According to r2SCAN meta-GGA, Ag3LaP2S8 (space group C2/c, monoclinic) has a 3p orbital population per S atom (occupied states) of 4.6 and a centroid of the occupied S 3p PDOS (E_VBM = 0) of -2.85 eV.
According to r2SCAN meta-GGA, NiPt9Zr2 (space group P4/mmm, tetragonal) has a 4d orbital population per Zr atom (occupied states) of 2.9, an occupied Zr 4d band centre relative to E_F of -3.75 eV, a 3d orbital population per Ni atom (occupied states) of 8.5, an occupied Ni 3d band centre relative to E_F of -2.69 eV, a 5d orbital population per Pt atom (occupied states) of 9.0 and an occupied Pt 5d band centre relative to E_F of -3.55 eV.